Computed values

3R-MoS$_2$, freestanding sheet, N = 4 layers by r2SCAN+D3(BJ) → cleavage energy 0.46 J/m2